Computed values

According to r2SCAN, Br1 Cl1 N2 Th2 in No. 99 has a unit cell volume of 123.9 Å³ and a number of formula units Z of 1. At the SOGGA level, Mg1 S5 Sn4 in No. 87 shows a unit cell volume of 450.0 Å³ and a number of formula units Z of 2.